First-principles data

At the r2SCAN meta-GGA level, ScZr6N8 (Fm-3m) shows a conventional cell volume (60 atoms) of 748.2 Å³ and a volume per atom of 12.47 Å³.
According to DFT-LDA, Cd2Mg2ZnTe5 (R3m) has a volume of the unit cell (hexagonal axes) of 962.0 Å³ and a number of formula units Z of 3.
According to GGA-PBEsol, LaPt2O4 (I41/a) has a unit cell volume of 361.2 Å³, a number of formula units Z of 4 and a volume per atom of 12.90 Å³.
At the r2SCAN+rVV10 level, PrCuSb2 (P4/nmm) shows a cell volume V (8 atoms) of 192.9 Å³ and a volume per atom of 24.11 Å³.
At the PET-OMat-S (machine-learned potential) level, Co4CuRhAl2 (Cmmm) shows a unit-cell volume of 192.2 Å³ and a number of atoms in the cell of 16.
According to rev-vdW-DF2, PtPdS4 (P2/m) has a cell volume V (6 atoms) of 105.4 Å³.
At the r2SCAN meta-GGA level, Pb12O17 (P2/m) shows a volume of the unit cell (Z = 2) of 1027 Å³ and a volume per atom of 17.70 Å³.
At the GGA-PBEsol level, MoCo2Ni (P4/mmm) shows a conventional cell volume (4 atoms) of 44.87 Å³.